Simulation summary

NiYGe (P4/nmm) was studied in r2SCAN, where its unit cell volume equals 110.3 Å³ and its number of atoms in the cell equals 6.
Within PET-OMAD-S (machine-learned potential), AlZnRhIr (P42/mmc) is found to have a unit cell volume of 105.7 Å³ and a number of formula units Z of 2.
Within LDA, Bi2Sb2S3Te3 (R-3m) is found to have a unit cell volume (hexagonal axes) of 824.2 Å³ and a number of formula units Z of 3.
CuCrCl3 (R-3c) was studied in PBE, where its unit cell volume (hexagonal axes) equals 615.9 Å³ and its number of formula units Z equals 6.
InCsBr3 (Fm-3m) was studied in HSE06, where its unit cell volume (40 atoms) equals 1575 Å³.
Within MACE-MPA-0 (machine-learned potential), SrBa2H3O3Br3 (R3) is found to have a unit cell volume (hexagonal axes, Z = 3) of 800.8 Å³.
Within r2SCAN, ScCsS3 (P21/c) is found to have a unit cell volume of 618.2 Å³ and a number of formula units Z of 4.
Within r2SCAN+rVV10, Nb2SnS6 (P-3m1) is found to have a unit cell volume of 186.1 Å³ and a number of atoms in the cell of 9.
Within Stillinger-Weber (force field), Zn4S3Te (I-42m) is found to have a unit cell volume (16 atoms) of 353.6 Å³.
In2Co6CN (Fm-3m) was studied in LDA (remark: doubtful), where its unit cell volume equals 421.3 Å³ and its number of formula units Z equals 4.
Within PBE+D3(BJ), CdGeI6 (P312) is found to have a unit cell volume of 294.2 Å³ and a number of atoms in the cell of 8.
Within r2SCAN, Zn4Ca7Ge6 (Cmmm) is found to have a unit cell volume (Z = 2) of 799.3 Å³.
Within rVV10, InGa3Te2S2 (Cm) is found to have a unit cell volume of 449.0 Å³ and a number of formula units Z of 2.
Mg2VN3 (C2/c) was studied in PET-MAD-S 1.6+D3(BJ) (machine-learned potential), where its unit cell volume (24 atoms) equals 265.0 Å³ and its volume per atom equals 11.04 Å³.
Within PET-OMAD-S+D3(BJ) (machine-learned potential), PtSnS2Se2 (P2/m) is found to have a unit cell volume of 119.8 Å³ and a number of formula units Z of 1.
Y8GeSe3S4 (R-3m) was studied in r2SCAN, where its unit cell volume (hexagonal axes) equals 1092 Å³, its number of atoms in the cell equals 48 and its volume per atom equals 22.74 Å³.
Within MACE-MPA-0+D3(BJ) (machine-learned potential), ZrMg2GeO6 (Pmm2) is found to have a unit cell volume of 129.8 Å³ and a number of atoms in the cell of 10.
Within SevenNet-l3i5 (machine-learned potential), CuSc3Mg2 (P4/mmm) is found to have a unit cell volume of 128.1 Å³, a number of atoms in the cell of 6 and a volume per atom of 21.34 Å³.
SnMnSr2O6 (P4/mmm) was studied in CHGNet 0.3.0 (machine-learned potential) (remark: not the ground state), where its unit cell volume (Z = 1) equals 129.0 Å³.
Within r2SCAN, Ba3Sr (Cmcm) is found to have a unit cell volume of 1001 Å³ and a number of atoms in the cell of 16.
Al3MoY2 (R-3m) was studied in rMS-RPBEl, where its unit cell volume (hexagonal axes) equals 366.7 Å³ and its number of atoms in the cell equals 18.
AlInN2 (R3m) was studied in LDA, where its unit cell volume (hexagonal axes) equals 151.8 Å³ and its number of atoms in the cell equals 12.
Within MACE-MPA-0 (machine-learned potential), In4STe5 (C2/m) is found to have a unit cell volume (20 atoms) of 638.2 Å³.
W2Ge (I4/mcm) was studied in r2SCAN, where its unit cell volume equals 183.1 Å³, its number of atoms in the cell equals 12 and its volume per atom equals 15.26 Å³.